Q: What does r²SCAN+rVV10 give for Ba2Sr2P2O (space group I4/mmm) (at 300 K)?
A: The cubic force at classical thermal amplitudes (% of harmonic) is 17, the % of heat-carrying phonon scattering from 4ph processes is 21 and the coherences' conductivity κ<sub>C</sub> as a percentage of total lattice thermal conductivity is 10.